First-principles data

formula	symmetry	method	result
V3Fe9O16	P1, No. 1	r2SCAN+U	V/N 10.8 Å³/atom
AgRhBa2	R3m, No. 160	r2SCAN+rVV10	bulk modulus 21 GPa
Tl2CsAsO4	Imm2, No. 44	r²SCAN	V_zz(Cs) 5.52 ×10²¹ V/m²; η of the EFG at Cs 0.73; magnitude of C_Q(Cs) 0.458 MHz; highest pure quadrupole resonance frequency of cesium 0.092 MHz; V_zz(Tl) -9.86 ×10²¹ V/m²; η of the EFG at Tl 0.45
BaLaNi2Ge4	Amm2	r²SCAN	imaginary dielectric function ε_2 (interband only) at 3 eV 12; imaginary dielectric function ε_2 (interband only) at 5 eV 8.8
Co8MnMg3	R3m, No. 160	r²SCAN	rigidity modulus 61.4 GPa; elastic modulus (E) 160 GPa; Poisson's ratio 0.30; crystal density 6.38 g/cm^3; bulk modulus B 135 GPa; elastic anisotropy index Aᵁ 0.28
Pd8AgZn2	C2/m	PBEsol	density of states within about 0.4 eV of the Fermi energy 0.818 states/eV per atom; G_H 55.14 GPa; aggregate Young's modulus Y (VRH) 150.1 GPa; Poisson's ratio ν_H in the Hill approximation 0.361; polycrystalline P-wave velocity 4.717 km/s; v_t (polycrystal) 2.202 km/s
HgPd2Rb2	R-3m, No. 166	r2SCAN+rVV10	bare intraband plasma frequency ħω_p 4.12 eV; lowest principal unscreened plasma frequency 2.63 eV; lowest plasmon energy 5.02 eV; plasmonic quality factor −ε_1/ε_2 at 633 nm 0.53; α_s (opaque sample) 47 %; daylight transmittance of a 10 nm film 66 %
Cs(HF)(H2PO4)	Pbca	r²SCAN	effective mass of electrons along the crystallographic b axis 0.51 mₑ; c-axis electron effective mass 0.51 mₑ; effective electron mass in the a direction 0.52 mₑ